Computed values

When scheelite-type LiBiF₄ is calculated with r2SCAN+U, the unit cell volume is 311.5 Å³ and the number of formula units Z is 4.

When InYZn (P-62m, No. 189) is calculated with PET-MAD-S 1.6 (machine-learned potential), the unit cell volume is 199.9 Å³ and the number of atoms in the cell is 9.

We ran DFT (r2SCAN) on MoFe₂B₄ (Immm, No. 71) and found that its cell volume (14 atoms) is 117.2 Å³.

When Ca₂ZnSb₂ (C2/m, No. 12) is calculated with r2SCAN+SOC, the volume of the conventional unit cell is 547.8 Å³ and the number of atoms in the cell is 20.